DFT results

Compound & Symmetry & Method & Remark & Result \\
\hline
TiWCoRu$_{5}$Al$_{4}$ & Pmm2, no. 25 & GGA-PBEsol & - & magnetic moment per formula unit 0.09 μB \\
VCo5 & Cmmm & r2SCAN+rVV10 & doubtful & net moment per formula unit 6.43 μB \\
CaFe2O4-type SrY$_{2}$O$_{4}$ & - & HSEsol & - & net magnetic moment 0.00 μB per formula unit \\
TiCr$_{3}$Al$_{2}$ & P4/mmm, no. 123 & PBEsol+SOC & another spin order may be lower & magnetic moment per formula unit 6.64 μB \\
HfSb & P2$_{1}$3, no. 198 & GGA-PBEsol & - & total spin moment 0.00 μB/formula unit \\
Li$_{4}$MnSi$_{2}$O$_{7}$ & Cc, no. 9 & r2SCAN+U & - & magnetic moment per formula unit 5.00 μB \\
LiSbO2 & C2/c & rev-vdW-DF2 & - & total spin moment per formula unit 0.00 μB \\
CoCu & P3m1, no. 156 & r²SCAN & - & magnetic moment 1.83 μB per formula unit \\
CoNi$_{4}$Be & P4/mmm, no. 123 & OFR2 & the magnetic order is undecided & net moment 0.00 μB/formula unit \\
La$_{6}$N$_{5}$ & R$\bar{3}$m, no. 166 & r2SCAN+rVV10 & - & net magnetic moment 0.00 μB/formula unit \\
LiBaBi & P63/mmc & HSE & - & M$_{tot}$ 0.00 μB per formula unit \\
Zr$_{4}$O$_{2}$N$_{3}$ & P$\bar{3}$m1, no. 164 & r²SCAN & - & magnetic moment 0.00 μB per formula unit \\
FeNi$_{5}$Ga$_{2}$ & P4/mmm, no. 123 & r²SCAN & - & net moment per formula unit 4.09 μB \\
Co$_{5}$Cu$_{4}$ & I4/mmm, no. 139 & MS-B86bl & another spin order may be lower & magnetic moment 9.11 μB per formula unit \\
K2NbVCl6 & C2/m & r2SCAN+U+rVV10 & - & magnetic moment 0.00 μB per formula unit \\
ZnV2O4 & I41/amd & LDA & - & net magnetic moment 0.00 μB per formula unit \\